First-principles data

At the DFT-r2SCAN level, K2Se2 [P-62m, no. 189] shows a n_o of 1.712 and a refractive index n_c (E ∥ c) of 2.093.